Simulation summary

We ran r²SCAN+rVV10 on La6AgN3 (space group P21/m) and found that its energy above the convex hull is 106 meV per atom, its crystal binding energy relative to isolated atoms is 5.22 eV atom⁻¹ and its calculated density is 6.48 g/cm³.
We ran DFT (r2SCAN) on IrCaSrO6 (space group P-31c) and found that its principal EFG component Vzz at the Sr site is -0.23 ×10²¹ V/m², its EFG asymmetry parameter η at the Sr site is 0.00, its magnitude of CQ(Sr) is 1.70 MHz, its Sr NQR frequency ν_NQR (highest line) is 0.283 MHz, its principal EFG component Vzz at the Ca site is 1.67 ×10²¹ V/m² and its EFG asymmetry parameter η at the Ca site is 0.00.
We ran DFT (r2SCAN) on Na2S5 (space group Pnma) and found that its Frohlich constant for electrons is 2.97, its conduction-band polaron binding energy is 74 meV, its electron-polaron mass m_pol is 3.2 m0, its Fröhlich polaron coupling constant for holes is 3.00, its hole-polaron binding energy Eb is 75 meV and its m* (hole polaron) is 3.3 m0.
We ran DFT (r2SCAN) on Ti2PtBa4O10 (space group Cmce) and found that its principal EFG component Vzz at the Ti site is -0.64 ×10²¹ V/m², its EFG asymmetry parameter η at the Ti site is 0.69, its magnitude of CQ(Ti) is 3.83 MHz and its Ti NQR frequency ν_NQR (highest line) is 0.779 MHz.
We ran r²SCAN+rVV10 on rutile-type IrO2 (101) deposited on tetragonal PdSe (110) (remark: this method failed a lab check: work of separation) and found that its work of separation W_sep is 0.53 J m-2.
We ran DFT (r2SCAN) on GaCoMn2N (space group C2/m) and found that its volume scaling exponent of the magnetic moment is 0.97 and its inverse volume compressibility is 135 GPa.
When La5MgIn4 (space group P4/mmm) is calculated with DFT (r2SCAN), the avg. Bader vol. (La) is 27.5 Å³, the avg. Bader vol. (Mg) is 29.1 Å³ and the avg. Bader vol. (In) is 36.4 Å³.
When BiPd (space group P21/c) is calculated with DFT (r2SCAN), the D(EF) is 0.44 per eV per atom.
When the complex formed by a vacant O site and interstitial H (Va_{O}–H_{i}) in Cu2O (space group Pn-3m) is calculated with DFT (r2SCAN) (remark: the atom fills the vacancy), the (+/-) charge transition level above the VBM is 0.48 eV.
When a Cd-on-Bi substitution (CdBi) in a sheet of In2Bi2Sb2Te9 (substituted fraction x = 1/4) is calculated with hybrid DFT (HSE06) (remark: doubtful), the work function φ is 5.37 eV.
We ran DFT (r2SCAN) on AgTlS (space group P-6m2) (remark: without LO-TO splitting) and found that its highest Γ-point phonon frequency is 209 cm-1.
We ran DFT (r2SCAN) on Sn2Si7C (space group R3m) (+1.5% biaxial strain in the (0001) plane, other dimensions held) and found that its D(E) averaged from about 0.2 eV below to about 0.2 eV above EF is 0.063 states/eV per atom, its elastic strain energy is 5.959 meV per atom and its average in-plane stress (tensile positive) is 3.053 GPa.
When Zn3MgCa3 (space group C2/m) is calculated with DFT (r2SCAN), the Ca 3d projected DOS at the Fermi level (states/eV per Ca atom) is 0.72 and the Zn 3d projected DOS at the Fermi level (states/eV per Zn atom) is 0.005.
We ran r²SCAN+U on NiKP3O9 (space group R3) and found that its energy above the convex hull is 0.0 meV per atom and its calculated density is 2.70 g/cm³.
We ran DFT (r2SCAN) on jeppeite (K2Ti6O13) (space group C2/m) (at 600 K) and found that its κL along a is 1.8 W/m·K, its κL,b is 3.3 W/m·K and its κph ∥ c is 2.7 W/m·K.
We ran r²SCAN+rVV10 with HSE06 band edges on an O-on-S substitution (OS) in Pt3Rb2S4 (space group Fmmm) and found that its number of unpaired electrons per defect of charge +1 is 1, its number of unpaired electrons per defect of charge 0 is 0.00 and its number of unpaired electrons per defect of charge -1 is 1.